DFT results

With r2SCAN meta-GGA, we obtain for rhombohedral RuV₂N (space group R3m, No. 160) a N_3d(EF) of V in states/(eV·V atom) of 0.68, a N_4d(EF) of Ru in states/(eV·Ru atom) of 0.52 and a N_2p(EF) of N in states/(eV·N atom) of 0.052. Calculations on EuPd2Si2 (space group I4/mmm) with r2SCAN meta-GGA yield a N_5d(EF) of Eu in states/(eV·Eu atom) of 0.60, a N_4f(EF) of Eu in states/(eV·Eu atom) of 1.29, a N_4d(EF) of Pd in states/(eV·Pd atom) of 0.37 and a N_3p(EF) of Si in states/(eV·Si atom) of 0.48. Calculations on tetragonal BiAu₄Pd₄ (space group I4/mmm, No. 139) with r2SCAN meta-GGA yield a N_4d(EF) of Pd in states/(eV·Pd atom) of 0.29, a N_5d(EF) of Au in states/(eV·Au atom) of 0.10, a N_6s(EF) of Bi in states/(eV·Bi atom) of 0.060 and a N_6p(EF) of Bi in states/(eV·Bi atom) of 0.52. Calculations on orthorhombic Ga₉Zn₂Ca₃ (space group Immm, No. 71) with r2SCAN meta-GGA yield a N_3d(EF) of Ca in states/(eV·Ca atom) of 0.33, a N_3d(EF) of Zn in states/(eV·Zn atom) of 0.012, a N_4s(EF) of Ga in states/(eV·Ga atom) of 0.071 and a N_4p(EF) of Ga in states/(eV·Ga atom) of 0.24. With r2SCAN meta-GGA, we obtain for rhombohedral Au₂CuMg₄ (space group R-3m, No. 166) a N_3d(EF) of Cu in states/(eV·Cu atom) of 0.057 and a N_5d(EF) of Au in states/(eV·Au atom) of 0.032. With r2SCAN meta-GGA, we obtain for tetragonal Ga₂Ni₅Ge (space group I4/mmm, No. 139) a N_3d(EF) of Ni in states/(eV·Ni atom) of 0.47, a N_4s(EF) of Ga in states/(eV·Ga atom) of 0.028, a N_4p(EF) of Ga in states/(eV·Ga atom) of 0.21, a N_4s(EF) of Ge in states/(eV·Ge atom) of 0.054 and a N_4p(EF) of Ge in states/(eV·Ge atom) of 0.25. Calculations on MgNi6Sn (space group P-6m2) with r2SCAN meta-GGA yield a N_3d(EF) of Ni in states/(eV·Ni atom) of 0.79, a N_5s(EF) of Sn in states/(eV·Sn atom) of 0.033 and a N_5p(EF) of Sn in states/(eV·Sn atom) of 0.19. Calculations on Hf4Fe5Al (space group P4/mmm) with r2SCAN meta-GGA yield a N_5d(EF) of Hf in states/(eV·Hf atom) of 0.21, a N_3d(EF) of Fe in states/(eV·Fe atom) of 0.26 and a N_3p(EF) of Al in states/(eV·Al atom) of 0.19.